Computed values

SevenNet-l3i5+D3(BJ) (machine-learned potential) run on In7NP3As3 (Imm2, no. 44) finished: cell volume = 697.7 Å³, number of atoms in the cell = 28